First-principles data

Formula	Symmetry	Method	Heat capacity at constant volume (50 K) [J/(mol K)]	Heat capacity at constant volume (100 K) [J/(mol K)]	Heat capacity at constant volume (200 K) [J/(mol K)]	Heat capacity at constant volume (298 K) [J/(mol K)]	Heat capacity at constant volume (600 K) [J/(mol K)]	Heat capacity at constant volume (1000 K) [J/(mol K)]	measured
CaAl2S4	Cccm	DFT-r2SCAN	31.5	78.4	129.5	150.5	168.0	172.2	-
Ti2AlC MAX phase	P63/mmc	DFT-r2SCAN	5.6	28.8	61.6	77.6	92.8	97.2	heat capacity 78 J/(mol K) (ceramic, 298 K)
CaCo2F6	P-31m	r2SCAN+U	33.3	92.7	165.6	193.5	216.0	221.4	-
Ba2AuSe	Pmmn	r2SCAN+rVV10	65.2	88.8	96.8	98.4	99.6	99.6	-
K4UO2(PO4)2	P42/nmc	DFT-r2SCAN	100	189	270	316	382	406	-
Ca2(O2)Br3	C2/m	r2SCAN+rVV10	65.1	114.8	147.7	157.5	168.0	172.2	-
SrVSi2O6	C2/c	r2SCAN+U	20	63	130	169	220	237	-
YCuMnTe3	Cmcm	r2SCAN+rVV10	70.2	117.6	140.4	145.2	148.8	149.4	-